Simulation summary

ScHf3Rh12 in P4/mmm by r2SCAN => volume 15.0 Å³ per atom
InPo in R3m by r²SCAN+rVV10 => calculated band gap with spin-orbit coupling 0.00 eV
Rb2Pt3S4 in Fmmm, barium-on-rubidium substitution by r²SCAN+rVV10 with HSE06 band edges (remark: further charges may be stable) => unpaired electrons (charge +1) 0.00, unpaired electrons (charge 0) 1
WTiNb2O8 in Cm by r2SCAN => volume 12.8 Å³ per atom
zinc-blende MgSe in F-43m, (110) surface by r²SCAN+rVV10 => surface ionization energy 6.47 eV
Cs2Ba3(P2O7)2 in P212121 by B3LYP => formation energy -2.81 eV per atom
PdF4 in Fdd2, F vacancy, site 16b at 0.11 0.09 0.78 by r²SCAN with HSE06 band edges => transition level above valence band (0/-1) 2.71 eV, transition level below conduction band (0/-1) 0.27 eV
Ag5BiSe5 in C2/m by r2SCAN => elastic constant (C11) 56.5 GPa, elastic constant (C12) 20.3 GPa, elastic constant (C13) 33.6 GPa, elastic constant (C22) 126 GPa, elastic constant (C23) 28.5 GPa, elastic constant (C33) 83.1 GPa
Mg2Cd2Zn3O7 in R3m, neutral magnesium monovacancy (site 1 of 2), 42-atom cell by DD-RSH-CAM => calculated gap between filled and empty levels 0.667 eV, net spin moment of the cell 2 μB, largest spin moment on one atom 0.800 μB
MoO3 in P6/mmm by r2SCAN => formation energy -1.96 eV per atom; vs lab value: MoO3 (orthorhombic, Pnma): formation enthalpy -745.17 kJ/mol (298.15 K, combustion calorimetry)
W3Cr in Fm-3m by r2SCAN => colour CIELAB (L*) 79, colour CIELAB (a*) 0.00, colour CIELAB (b*) -3, colour CIELAB (C*) 3
MnVAsO6 in P-31c by r²SCAN+U => mean Bader charge (Mn) 1.67 e, mean Bader charge (V) 2.38 e, mean Bader charge (As) 2.90 e, mean Bader charge (O) -1.16 e
ZnHgSTe in Pmm2 by r2SCAN (remark: doubtful: the gap is so narrow that the bands may be crossed or inverted) => calculated smallest direct gap 0.103 eV
CaMnSe2 in R-3m by r2SCAN => shear modulus 34.1 GPa, Young's modulus 86.1 GPa, Poisson ratio 0.26, density 4.56 g/cm³, hydrostatic bulk modulus 60.6 GPa, universal anisotropy index 0.02
Ba2PdAu in P2_1/m by r2SCAN => mean Bader charge (Ba) 1.18 e, mean Bader charge (Pd) -1.20 e, mean Bader charge (Au) -1.17 e
CsHoSnCl6 in P312 by r²SCAN+rVV10 (remark: 4f levels left out) => energy above hull 62 meV/atom, density 3.22 g/cm³, formation energy with spin-orbit coupling -2.117 eV/atom
Mg3ZrCu4 in R-3m by r2SCAN => mean Bader basin volume (Mg) 5.9 Å³, mean Bader basin volume (Zr) 15.2 Å³, mean Bader basin volume (Cu) 23.3 Å³
AcFe2RhO6(O2) in P2/m by r²SCAN+U => nearest neighbours (O–O) 1.35 Å, nearest neighbours (Fe–O) 1.85 Å, nearest neighbours (Rh–O) 1.96 Å, nearest neighbours (Ac–O) 2.51 Å
LiWOF4 in P4/n by r²SCAN+U (remark: the magnetic order is undecided) => largest atomic moment 0.37 μB, magnetisation 0.00 T, lead of parallel spins over the best other order 0.0 meV per magnetic atom
ordered Hf2In2.5Al0.5 in P4/m by r2SCAN => resistivity times mean free path along worst axis 21.8 ×10⁻¹⁶ Ω m²
CdSnSTe in Pmm2 by r2SCAN => lowest optical phonon at the zone centre (negative if imaginary) -37.09 cm⁻¹
Cr2SnTe4 in Fd-3m by r²SCAN+rVV10 => magnetisation 0.36 T, spin polarisation at Fermi level 47 %
Sc(NH3)Cl3 in P-1, hole-type charge carriers by r²SCAN+SOC => Seebeck coefficient at 900 K (doping 1e+18 per cm³) 786 μV/K, Seebeck coefficient at 900 K (doping 1e+19 per cm³) 588 μV/K, Seebeck coefficient at 900 K (doping 1e+20 per cm³) 390 μV/K, Seebeck coefficient at 900 K (doping 1e+21 per cm³) 200 μV/K
BaSnSi3O9 in P-6c2, N on O's site, site 6k at 0.42 0.28 0.25, in the growth that favours it most by r²SCAN with HSE06 band edges (remark: further charges may be stable) => formation energy with Fermi level at valence band top (charge 0) 3.07 eV, formation energy with Fermi level at valence band top (charge -1) 5.74 eV
ordered Ge0.5Si0.5O2 in Cmmm, at 16 GPa by r2SCAN (remark: without LO-TO splitting) => highest zone-center phonon 974 cm⁻¹
tantalum heminitride in P6_3/mmc, on the lattice of Mo2N by HSE06 => lowest optical phonon at the zone centre (negative if imaginary) 42.02 cm⁻¹
sodium cadmium sulfate in C2/c by r2SCAN => bulk modulus 48 GPa
La2RuCu in Fm-3m by r2SCAN => formation energy -0.15 eV per atom
HfAgSi2 in P4/nmm by PET-OMat-S (machine-learned potential) => volume 16.8 Å³ per atom
Sr2WO5 in C2/c by r2SCAN => mean Bader basin volume (Sr) 17.2 Å³, mean Bader basin volume (W) 8.7 Å³, mean Bader basin volume (O) 14.8 Å³
Fe4CoPdMn2 in I4/mmm by PET-OMat-S (machine-learned potential) => elastic constant C44 127.4 GPa, Poisson's ratio (Hill average) 0.191, longitudinal speed of sound in a polycrystal 4.907 km/s, transverse speed of sound in a polycrystal 3.032 km/s, elastic Debye temperature 438.0 K
MnGa2TeO8 in Cmmm, at 300 K by r²SCAN+U => frequency below which heat is carried (50%) 100 cm-1, frequency below which heat is carried (90%) 247 cm-1